DFT results

SrGaP [No. 156]
functional: PET-OMat-S+D3(BJ) (machine-learned potential)
min. optical phonon freq. at Γ (imag. as negative): 133.6 1/cm

C17H17N3Zn [C2/c]
functional: r2SCAN+rVV10
mh at 5° to the (100) plane normal: 32 m_0

Ti5Zn2Al [No. 139]
functional: r²SCAN
ΔEf: -0.3 eV/atom

Sr2RhSbO6 [No. 14], Li_Sr center, Δμ at the growth limit of lowest defect ΔHf
functional: r2SCAN with HSE06 band edges
defect formation enthalpy with the Fermi energy at midgap: 2.17 eV

NdCr2B6 [No. 71]
functional: r²SCAN
remark: 4f levels left out
calculated bandgap: 0.0 eV

Cs2NaGaF6 [No. 166]
functional: r²SCAN
ratio of bulk to shear moduli (K/G): 1.97
longitudinal acoustic velocity: 3.79 km/s
transverse wave speed cT: 2.08 km/s
average speed of sound: 2.32 km/s
Debye characteristic temperature: 269 K
theoretical minimum κL: 0.67 W/(m·K)

MgNiTi4N6 [No. 11], double counting: fixed, bands: pbesol, kelvin: 600
functional: PBEsol+DMFT at 600 K with a fixed double counting
share of the density of states projected onto magnetic ions at the poorer gap edge in dynamical mean-field theory (0 if there is no gap or a wide band sets it): 0.00 %

Sc2I3Br [C2/m]
functional: r2SCAN+rVV10
hole eff. mass (in-plane): 1.6 m_0
hole DOS effective mass: 3.4 m_0
valence-band effective DOS at 300 K: 1.6e+20 cm^-3
energy offset ΔE to the next same-spin valence band: 0.01 eV
separation of the valence-band edges of the two spin channels: 0.18 eV

BaEuCu2S2F2 [No. 99]
functional: HSE06
calculated minimum direct energy gap: 2.32 eV

NiPS [No. 14]
functional: r²SCAN
elastic constant C11: 219 GPa
elastic constant C12: 37.6 GPa
elastic constant C13: 55.3 GPa
elastic constant C22: 131 GPa
elastic constant C23: 82.1 GPa
elastic constant C33: 156 GPa

MnRu4Pb3 [I4/mmm], +1.6% biaxial strain in the (001) plane, other dimensions held
functional: PBEsol
average DOS within approximately ±0.4 eV of the Fermi level: 0.687 states/eV per atom
maximum site-projected spin moment: 3.544 μB
elastic strain energy: 10.05 meV/atom
mean biaxial stress (tension positive): 5.790 GPa

Y4Mg5Zr [P4/mmm]
functional: r²SCAN
number of 4d electrons per yttrium atom in filled states: 2.5
yttrium 4d band centre (filled states only, Fermi level at zero): -1.10 eV
number of 4d electrons per zirconium atom in filled states: 3.4
zirconium 4d band centre (filled states only, Fermi level at zero): -1.19 eV

CaYNiO4 [I4mm]
functional: r2SCAN+U
free-carrier plasma frequency: 2.12 eV
root-mean-square Fermi velocity: 3.99 ×10⁵ m/s
product of resistivity and mean free path: 47.2 ×10⁻¹⁶ Ω m²
smallest intraband plasma frequency: 0.84 eV
Drude plasma energy (maximum over directions): 2.52 eV
resistivity × MFP along the best axis: 33.7 ×10⁻¹⁶ Ω m²

half-Heusler ScPdSb, hole transport
functional: r2SCAN+SOC
remark: The undoped crystal's own electrons and holes change the coefficient by 10 μV/K or more up to 10¹⁸ per cm³ at 300 K, up to 10¹⁹ at 600 K and up to 10²⁰ at 900 K, and the second set's often at heavier doping and lower temperature too. Those values hang on the gap, and on giving electrons and holes the same relaxation time. HSE06 gives these bands a gap of 0.40 eV
max. power factor/τ (T = 300 K): 6.5 ×10¹⁰ W/(m K² s)
max. power factor/τ (T = 600 K): 22 ×10¹⁰ W/(m K² s)
max. power factor/τ (T = 900 K): 43 ×10¹⁰ W/(m K² s)

Y3Cu3Sb4(211) surface [No. 220], Sb-terminated, with Y beneath, from the bulk band edges
functional: r²SCAN
conduction band minimum below the vacuum level: 3.7 eV

iridium ditelluride/1L tungsten disulfide
functional: r2SCAN+rVV10
contact work function: 5.11 eV